Computed values

ScBC (space group P63/mmc, No. 194) was studied in DFT (r2SCAN), where its reflectance at 450 nm equals 52 %, its reflectance at 550 nm equals 53 %, its reflectance at 633 nm equals 55 % and its reflectance at 650 nm equals 55 %.
Ga4Zn5Ag2 (space group C2/m, No. 12) was studied in DFT (r2SCAN), where its reflectance at 450 nm equals 81 %, its reflectance at 550 nm equals 79 %, its reflectance at 633 nm equals 80 % and its reflectance at 650 nm equals 80 %.
In6LaSr5 (space group Cmmm, No. 65) was studied in DFT (r2SCAN), where its reflectance at 450 nm equals 61 %, its reflectance at 550 nm equals 63 %, its reflectance at 633 nm equals 62 % and its reflectance at 650 nm equals 61 %.
Within DFT (r2SCAN), Zn4CuBa (space group C2/m, No. 12) is found to have a reflectance at 450 nm of 63 %, a reflectance at 550 nm of 65 %, a reflectance at 633 nm of 63 % and a reflectance at 650 nm of 63 %.
Within DFT (r2SCAN), Cu3Au3Al2 (space group Pmmm) is found to have a reflectance at 450 nm of 53 %, a reflectance at 550 nm of 55 %, a reflectance at 633 nm of 63 % and a reflectance at 650 nm of 66 %.
Within r2SCAN+rVV10, Bi2Au (space group Pa-3, No. 205) is found to have a reflectance at 450 nm of 68 %, a reflectance at 550 nm of 65 %, a reflectance at 633 nm of 70 % and a reflectance at 650 nm of 71 %.
Within DFT (r2SCAN), PdZrP (space group Pnma, No. 62) is found to have a reflectance at 450 nm of 46 %, a reflectance at 550 nm of 48 %, a reflectance at 633 nm of 50 % and a reflectance at 650 nm of 49 %.
Within DFT (r2SCAN), IrRuFeSi (space group F-43m, No. 216) is found to have a reflectance at 450 nm of 53 %, a reflectance at 550 nm of 54 %, a reflectance at 633 nm of 51 % and a reflectance at 650 nm of 50 %.
ScMgCd2 (space group Fm-3m) was studied in DFT (r2SCAN), where its reflectance at 450 nm equals 50 %, its reflectance at 550 nm equals 39 %, its reflectance at 633 nm equals 47 % and its reflectance at 650 nm equals 48 %.
Mg2CuZn2 (space group Cmc21) was studied in DFT (r2SCAN), where its reflectance at 450 nm equals 75 %, its reflectance at 550 nm equals 77 %, its reflectance at 633 nm equals 78 % and its reflectance at 650 nm equals 79 %.
Rh3ZrCa2 (space group Cmmm, No. 65) was studied in DFT (r2SCAN), where its reflectance at 450 nm equals 37 %, its reflectance at 550 nm equals 49 %, its reflectance at 633 nm equals 55 % and its reflectance at 650 nm equals 56 %.
Ag3Rh2Mg4 (space group P-3m1, No. 164) was studied in DFT (r2SCAN), where its reflectance at 450 nm equals 51 %, its reflectance at 550 nm equals 57 %, its reflectance at 633 nm equals 67 % and its reflectance at 650 nm equals 68 %.
Within DFT (r2SCAN), AgAl5 (space group P4/mmm) is found to have a reflectance at 450 nm of 88 %, a reflectance at 550 nm of 84 %, a reflectance at 633 nm of 82 % and a reflectance at 650 nm of 81 %.
Sn2NiSc2 (space group C2/m, No. 12) was studied in DFT (r2SCAN), where its reflectance at 450 nm equals 46 %, its reflectance at 550 nm equals 45 %, its reflectance at 633 nm equals 48 % and its reflectance at 650 nm equals 49 %.
In2AgY (space group P4/mmm, No. 123) was studied in DFT (r2SCAN), where its reflectance at 450 nm equals 62 %, its reflectance at 550 nm equals 63 %, its reflectance at 633 nm equals 60 % and its reflectance at 650 nm equals 60 %.
Ru3Ta (space group P63/mmc, No. 194) was studied in DFT (r2SCAN), where its reflectance at 450 nm equals 60 %, its reflectance at 550 nm equals 61 %, its reflectance at 633 nm equals 65 % and its reflectance at 650 nm equals 65 %.
InAu3 (space group P63/mmc, No. 194) was studied in DFT (r2SCAN), where its reflectance at 450 nm equals 59 %, its reflectance at 550 nm equals 61 %, its reflectance at 633 nm equals 61 % and its reflectance at 650 nm equals 63 %.
Within DFT (r2SCAN), MgSrGe2 (space group Pnma, No. 62) is found to have a reflectance at 450 nm of 50 %, a reflectance at 550 nm of 42 %, a reflectance at 633 nm of 42 % and a reflectance at 650 nm of 43 %.
Within DFT (r2SCAN), Pd4Ca2P3 (space group I-4m2, No. 119) is found to have a reflectance at 450 nm of 38 %, a reflectance at 550 nm of 43 %, a reflectance at 633 nm of 50 % and a reflectance at 650 nm of 50 %.
Al3Rh2Y2 (space group C2/m, No. 12) was studied in DFT (r2SCAN), where its reflectance at 450 nm equals 45 %, its reflectance at 550 nm equals 48 %, its reflectance at 633 nm equals 55 % and its reflectance at 650 nm equals 56 %.
Within DFT (r2SCAN), GaSrGe (space group P-6m2, No. 187) is found to have a reflectance at 450 nm of 45 %, a reflectance at 550 nm of 38 %, a reflectance at 633 nm of 30 % and a reflectance at 650 nm of 30 %.
La5Ag3 (space group P63/mcm) was studied in DFT (r2SCAN), where its reflectance at 450 nm equals 57 %, its reflectance at 550 nm equals 67 %, its reflectance at 633 nm equals 68 % and its reflectance at 650 nm equals 68 %.
Al8Cu4Sr (space group I4/mmm, No. 139) was studied in DFT (r2SCAN), where its reflectance at 450 nm equals 71 %, its reflectance at 550 nm equals 66 %, its reflectance at 633 nm equals 65 % and its reflectance at 650 nm equals 65 %.
Within DFT (r2SCAN), BaSn2 (space group P-3m1) is found to have a reflectance at 450 nm of 50 %, a reflectance at 550 nm of 48 %, a reflectance at 633 nm of 48 % and a reflectance at 650 nm of 48 %.